First-principles data

Seᵢ× in AgHg₂InSe₄ in I-42m (supercell size: 32 atoms, reference: pure elements) was studied in PET-OMat-S (machine-learned potential), where its ΔEf equals 1.13 eV.
Within PET-OMat-S (machine-learned potential), Hf₃Al in Pm-3n (in the Nb₃Al lattice) is found to have a bulk modulus B0 of 187 GPa.